Simulation summary

r²SCAN with HSE06 band edges gives a N-for-O substitution in K$_3$Ge(OH)S$_3$·H$_2$O in P-1 (site 2i at 0.46 0.51 0.21) an E(-/+) - E$_{VBM}$ of 1.77 eV and an E$_{CBM}$ - E(-/+) of 2.51 eV.
HSE06 predicts that an Y-for-Cd substitution in CdInPSe in R3m has an E(0/+) - E$_{VBM}$ of 1.35 eV and an E$_{CBM}$ - E(0/+) of 0.01 eV.
HSE06 predicts that Ta on W's site in Rb2WO4 in C2/m (remark: further charges may be stable) has an E(-/+) - E$_{VBM}$ of 1.93 eV and an E$_{CBM}$ - E(-/+) of 4.24 eV.
r²SCAN with HSE06 band edges gives a Sr-for-Ag substitution in AgGeP$_3$Si in Cm (remark: further charges may be stable) an E(-/+) - E$_{VBM}$ of 0.10 eV and an E$_{CBM}$ - E(-/+) of 0.22 eV.
HSE06 predicts that a vacant K site in K$_3$PaS$_6$Sn$_2$ in C2/m (site 4g at 0 0.32 0) has an E(-/0) - E$_{VBM}$ of 0.02 eV and an E$_{CBM}$ - E(-/0) of 2.04 eV.
DD-RSH-CAM predicts that a H-for-C substitution in 4H-carborundum in P6$_3$mc (site 2a at 0 0 0.19) has an E(+/3+) - E$_{VBM}$ of 1.00 eV, an E$_{CBM}$ - E(+/3+) of 2.36 eV, an E(0/+) - E$_{VBM}$ of 2.12 eV, an E$_{CBM}$ - E(0/+) of 1.23 eV, an E(-/0) - E$_{VBM}$ of 2.78 eV and an E$_{CBM}$ - E(-/0) of 0.57 eV.
HSE06 predicts that Si on Al's site in InAlN2 in I-42d has an E(0/+) - E$_{VBM}$ of 2.51 eV and an E$_{CBM}$ - E(0/+) of 0.03 eV.
DD-RSH-CAM predicts that H at an interstitial site in magnesium germanium nitride in I-42d has an E(-/+) - E$_{VBM}$ of 3.79 eV and an E$_{CBM}$ - E(-/+) of 0.83 eV.
r²SCAN gives a C-for-N substitution complexed with a vacant N site in beta-trisilicon tetranitride (remark: C_N–v_N(-4) may not be converged; at or just beyond a band edge in HSE06) an E(4-/3-) - E$_{VBM}$ of 5.34 eV.
r²SCAN with HSE06 band edges predicts that a Cu antisite on the Bi site in BiCuO$_8$W$_2$ in P-1 (remark: further charges may be stable) has an E(2-/-) - E$_{VBM}$ of 0.91 eV and an E$_{CBM}$ - E(2-/-) of 1.45 eV.
r²SCAN with HSE06 band edges predicts that a Zn antisite on the Au site in Au$_2$F$_8$Zn in P2$_1$/c (remark: further charges may be stable) has an E(-/0) - E$_{VBM}$ of 2.29 eV and an E$_{CBM}$ - E(-/0) of 1.63 eV.
r²SCAN with HSE06 band edges gives a vacant O site in ordered Sr$_{2.5}$Ca$_{0.5}$AlO$_4$F in Fmm2 (site 8c at 0 0.15 0.48) (remark: further charges may be stable) an E(+/2+) - E$_{VBM}$ of 3.32 eV, an E$_{CBM}$ - E(+/2+) of 2.68 eV, an E(0/+) - E$_{VBM}$ of 3.41 eV and an E$_{CBM}$ - E(0/+) of 2.58 eV.
HSE06 predicts that N on O's site in Li3NbO4 in P2/c (site 4g at 0.27 0.39 0.5) (remark: further charges may be stable) has an E(2+/3+) - E$_{VBM}$ of 1.60 eV, an E$_{CBM}$ - E(2+/3+) of 3.88 eV, an E(-/2+) - E$_{VBM}$ of 1.80 eV and an E$_{CBM}$ - E(-/2+) of 3.67 eV.
r²SCAN with HSE06 band edges gives interstitial O in Lu3Ga5O12 in Ia-3d an E(+/2+) - E$_{VBM}$ of 0.17 eV, an E$_{CBM}$ - E(+/2+) of 5.04 eV, an E(0/+) - E$_{VBM}$ of 1.13 eV, an E$_{CBM}$ - E(0/+) of 4.07 eV, an E(2-/0) - E$_{VBM}$ of 3.32 eV and an E$_{CBM}$ - E(2-/0) of 1.88 eV.
r²SCAN with HSE06 band edges gives a Ni-for-Sn substitution in stannite-type AZTS an E(0/+) - E$_{VBM}$ of 0.27 eV, an E$_{CBM}$ - E(0/+) of 1.07 eV, an E(-/0) - E$_{VBM}$ of 0.68 eV and an E$_{CBM}$ - E(-/0) of 0.66 eV.
r²SCAN+rVV10 with HSE06 band edges gives a Ba antisite on the Th site in BaBr$_6$Th in Pmma (remark: further charges may be stable) an E(2-/-) - E$_{VBM}$ of 1.11 eV and an E$_{CBM}$ - E(2-/-) of 2.88 eV.
HSE06 gives Al on Zr's site next to Sc on Zr's site in monoclinic ZrO2 in P21/c (remark: the host may rearrange around Al_Zr–Sc_Zr(0)) an E(2-/0) - E$_{VBM}$ of 1.35 eV and an E$_{CBM}$ - E(2-/0) of 3.86 eV.
r²SCAN gives a F-for-O substitution complexed with a vacant O site in theta-aluminum(III) oxide an E(+/3+) - E$_{VBM}$ of 1.93 eV, an E(0/+) - E$_{VBM}$ of 4.89 eV and an E(-/0) - E$_{VBM}$ of 5.17 eV.
r²SCAN predicts that a C-for-O substitution complexed with a La-for-Hf substitution in monoclinic hafnium(IV) oxide in P2$_1$/c (remark: the host may rearrange around C_O–La_Hf(+5); C_O–La_Hf(+5) may not be converged) has an E(3+/5+) - E$_{VBM}$ of 1.38 eV.
r²SCAN with HSE06 band edges gives interstitial Ge in SrCa3Ge2 in Pmc21 (remark: further charges may be stable) an E(+/2+) - E$_{VBM}$ of 0.08 eV, an E$_{CBM}$ - E(+/2+) of 0.74 eV, an E(0/+) - E$_{VBM}$ of 0.42 eV, an E$_{CBM}$ - E(0/+) of 0.40 eV, an E(2-/0) - E$_{VBM}$ of 0.81 eV and an E$_{CBM}$ - E(2-/0) of 0.01 eV.
DD-RSH-CAM predicts that a vacant O site in CdN$_3$O$_6$Tl in R3 (site 9b at 0.11 0.38 0.43) has an E(+/2+) - E$_{VBM}$ of 0.18 eV, an E$_{CBM}$ - E(+/2+) of 5.74 eV, an E(0/+) - E$_{VBM}$ of 2.78 eV, an E$_{CBM}$ - E(0/+) of 3.15 eV, an E(-/0) - E$_{VBM}$ of 4.67 eV and an E$_{CBM}$ - E(-/0) of 1.25 eV.
r²SCAN+rVV10 with HSE06 band edges gives interstitial Sr in ordered SrSe$_{0.25}$S$_{0.75}$ in C2/m (remark: further charges may be stable) an E(+/2+) - E$_{VBM}$ of 3.15 eV and an E$_{CBM}$ - E(+/2+) of 0.12 eV.
HSE06 gives a Zr antisite on the Sr site in B$_6$O$_{18}$Sr$_7$Zr in R-3 (site 3a at 0 0 0) (remark: further charges may be stable) an E(+/2+) - E$_{VBM}$ of 4.93 eV, an E$_{CBM}$ - E(+/2+) of 0.93 eV, an E(0/+) - E$_{VBM}$ of 5.08 eV and an E$_{CBM}$ - E(0/+) of 0.79 eV.
HSE06 gives a Ga-for-Hf substitution complexed with a Si-for-Hf substitution in ordered Hf$_{0.5}$Zr$_{0.5}$O$_2$ in Pc (an ordered alloy) (remark: the host may rearrange around Ga_Hf–Si_Hf(+1); the host may rearrange around Ga_Hf–Si_Hf(+2)) an E(+/2+) - E$_{VBM}$ of 0.53 eV and an E$_{CBM}$ - E(+/2+) of 5.05 eV.
r²SCAN with HSE06 band edges gives interstitial O in scheelite-type calcium wolframate (remark: further charges may be stable) an E(0/+) - E$_{VBM}$ of 1.12 eV, an E$_{CBM}$ - E(0/+) of 4.57 eV, an E(2-/-) - E$_{VBM}$ of 3.21 eV and an E$_{CBM}$ - E(2-/-) of 2.48 eV.
HSE06 gives a C-for-N substitution complexed with a Sc-for-Ga substitution in hexagonal gallium mononitride an E(0/3+) - E$_{VBM}$ of 0.22 eV, an E$_{CBM}$ - E(0/3+) of 2.98 eV, an E(-/0) - E$_{VBM}$ of 1.42 eV and an E$_{CBM}$ - E(-/0) of 1.78 eV.
HSE06 predicts that a F-for-O substitution complexed with a Zr-for-Sc substitution in cubic scandium sesquioxide has an E(2-/-) - E$_{VBM}$ of 5.53 eV and an E$_{CBM}$ - E(2-/-) of 0.16 eV.
HSE06 gives a vacant O site in melt-quenched amorphous SrTiO$_3$ (mean over sites) (remark: this method failed its lab check; a learned potential made the glass) an E(+/2+) - E$_{VBM}$ of 3.71 eV and an E$_{CBM}$ - E(+/2+) of 1.10 eV.
DD-RSH-CAM predicts that a vacant Se site in β-germanium(IV) selenide (site 4e at 0.17 0.02 0.19) (remark: further charges may be stable) has an E(0/2+) - E$_{VBM}$ of 0.69 eV, an E$_{CBM}$ - E(0/2+) of 2.56 eV, an E(-/0) - E$_{VBM}$ of 2.60 eV, an E$_{CBM}$ - E(-/0) of 0.65 eV, an E(2-/-) - E$_{VBM}$ of 2.61 eV and an E$_{CBM}$ - E(2-/-) of 0.63 eV.
DD-RSH-CAM predicts that a vacant Ge site in inverse perovskite GeOSr$_3$ in Pnma (remark: further charges may be stable) has an E(+/2+) - E$_{VBM}$ of 0.64 eV, an E$_{CBM}$ - E(+/2+) of 0.02 eV, an E(0/+) - E$_{VBM}$ of 0.66 eV and an E$_{CBM}$ - E(0/+) of 0.00 eV.
HSE06 predicts that a Nb-for-Te substitution in γ-tellurium(IV) oxide has an E(-/+) - E$_{VBM}$ of 2.57 eV and an E$_{CBM}$ - E(-/+) of 1.67 eV.
DD-RSH-CAM predicts that H at an interstitial site in S$_3$TaTl in Pnma has an E(0/+) - E$_{VBM}$ of 1.16 eV and an E$_{CBM}$ - E(0/+) of 0.00 eV.